Simulation summary

formula & symmetry & case & functional & remark & calculated VBM–CBM gap [eV] & observed \\
\hline
trigonal CsDySe$_{2}$O$_{8}$ & #147 & - & DFT (r2SCAN) & 4f levels left out & 4.97 & - \\
tetragonal AlMoC & #129 & with the lattice vectors of NbAlC & WC & - & 0.00 & - \\
orthorhombic AlB$_{3}$O$_{6}$ & #62 & - & hybrid DFT (HSE06) & - & 7.47 & - \\
Lu6Ge4O17 & P2/c & - & hybrid DFT (HSE06) & - & 5.38 & - \\
BaPtGe2 & Cmcm & - & DFT (r2SCAN) & - & 0.00 & - \\
rhombohedral CuPdRu$_{2}$Sc$_{4}$ & #166 & - & DFT (r2SCAN) & - & 0.00 & - \\
tetragonal Au$_{6}$MgGe & #139 & - & DFT (r2SCAN) & - & 0.00 & - \\
tetragonal InAs(001) & #136 & 8.6-Å-thick slab & HSEsol & - & 1.29 & bulk InAs (phase not stated): band gap 0.36 eV (300 K, thermal band gap) \\
Ca(SCN)2·4H2O & P3221 & - & r²SCAN+rVV10 & - & 4.81 & - \\
C3H5N3O4 & Cc & at 1.5 GPa & r²SCAN+D3(BJ) & - & 3.99 & - \\
monoclinic TiBi$_{3}$SbO$_{9}$ & #4 & - & hybrid DFT (HSE06) & - & 4.33 & - \\
triclinic Fe$_{3}$CoBi$_{4}$O$_{12}$ & #1 & - & hybrid DFT (HSE06) & - & 2.63 & - \\
monoclinic GeTiO$_{4}$ & #9 & - & HLE16 & - & 3.80 & - \\
tetragonal Al$_{3}$CoSc$_{4}$ & #123 & - & DFT (r2SCAN) & - & 0.00 & - \\
tetragonal AgScTe$_{2}$ & #113 & - & DD-r²SCANH & - & 0.90 & - \\
monoclinic InCd$_{2}$RbCl$_{6}$ & #15 & - & r²SCAN+rVV10 & - & 2.84 & - \\
CdGeP$_{2}$ chalcopyrite & - & - & vdW-DF2 & - & 0.00 & band gap 1.72 eV (chalcopyrite, 298 K, direct) \\
(Ba$_{x}$Sr$_{1-x}$)$_{2}$SiO$_{4}$ (x = 0.75) & #62 & randomly substituted solid solution & hybrid DFT (HSE06) & - & 6.34 & - \\
orthorhombic Al$_{2}$Fe$_{3}$B$_{2}$(100) & #65 & 4.3-Å-thick slab & hybrid DFT (HSE06) & - & 0.00 & - \\
Rb2NaNiCl6 & P-3m1 & - & hybrid DFT (HSE06) & - & 0.00 & - \\
monoclinic Ga$_{2}$Mg$_{3}$O$_{4}$ & #12 & - & DFT (r2SCAN) & - & 0.00 & - \\
tetragonal Rh$_{5}$Y$_{4}$Ca & #123 & - & DFT (r2SCAN) & - & 0.00 & - \\
triclinic C$_{10}$H$_{12}$ClCuNO$_{4}$ & #2 & - & hybrid DFT (HSE06) & - & 4.15 & - \\
cubic Co$_{4}$FeTa & #216 & - & DFT (r2SCAN) & - & 0.00 & - \\